{"formula": "Ba₃AlSn₂O₉", "sg": "P-3m1", "xc": "DFT (r2SCAN)", "resistivity–mean free path product along the worst axis [×10⁻¹⁶ Ω m²]": 61.0, "transport spin polarization [%]": -99}
{"formula": "Hf₅Mn₄Cu", "sg": "P4/mmm", "xc": "DFT (r2SCAN)", "resistivity–mean free path product along the worst axis [×10⁻¹⁶ Ω m²]": 46.3}
{"formula": "Cr₂N", "sg": "P2/c", "xc": "DFT (r2SCAN)", "resistivity–mean free path product along the worst axis [×10⁻¹⁶ Ω m²]": 257}
{"formula": "NiRu2Ir3", "sg": "P21/m", "xc": "DFT (r2SCAN)", "resistivity–mean free path product along the worst axis [×10⁻¹⁶ Ω m²]": 10.5}
{"formula": "LaAgAu2Al2", "sg": "P-3m1", "xc": "DFT (r2SCAN)", "resistivity–mean free path product along the worst axis [×10⁻¹⁶ Ω m²]": 31.9}
{"formula": "Sr₂AuIn₈", "sg": "P4/mmm", "xc": "DFT (r2SCAN)", "resistivity–mean free path product along the worst axis [×10⁻¹⁶ Ω m²]": 20.1}
{"formula": "Y₂MgZn₇", "sg": "P-4m2", "xc": "DFT (r2SCAN)", "resistivity–mean free path product along the worst axis [×10⁻¹⁶ Ω m²]": 14.5}
{"formula": "Ca2Ag5Al4", "sg": "Fmmm", "xc": "DFT (r2SCAN)", "resistivity–mean free path product along the worst axis [×10⁻¹⁶ Ω m²]": 22.9}